Calculated properties

compound; symmetry; functional; result
Sn2Si3; C2/m; r²SCAN; "unit cell volume 507.2 Å³; number of formula units Z 4"
K3Ta2AsS11; Cc; rVV10; "cell volume V 1682 Å³; number of atoms in the cell 68"
Mo3WIr2Cu2; C222; HSE06; conventional cell volume (16 atoms) 225.6 Å³
Sr3PbTe4; P4/mmm; LDA; "cell volume 274.0 Å³; number of formula units Z 1"
BeMgCd2Te4; P-42m; r²SCAN; "unit cell volume 250.8 Å³; number of atoms in the cell 8"
Gd2MgZrO6; Ibca; HSE06; conventional cell volume (80 atoms) 1107 Å³
LiAl3; P4/mmm; r²SCAN; conventional cell volume (8 atoms) 130.2 Å³
NiAlTeO6; P4_2nm; r2SCAN+U; "cell volume 178.7 Å³; number of atoms in the cell 18"
xenotime yttrium phosphate; -; PBEsol; "unit cell volume 284.6 Å³; number of atoms in the cell 24"
YPdGeSi; Cmcm; PET-MAD-S 1.6 (machine-learned potential); "cell volume V 296.6 Å³; number of formula units Z 4; volume per atom 18.54 Å³"
Mg6Ga2N; Fm-3m; r2SCAN+SOC; unit-cell volume (36 atoms) 631.0 Å³
SrNiGeZn2; Cmcm; MACE-MPA-0 (machine-learned potential); "unit cell volume 388.0 Å³; number of formula units Z 4"